With r²SCAN+rVV10 with HSE06 band edges, we obtain for a Te-on-Cd antisite (Te_{Cd}) in CdTe4Zn3 in P-43m, #215 (in the growth that favours it most) (remark: further charges may be stable) a defect formation energy at mid-gap of 1.84 eV.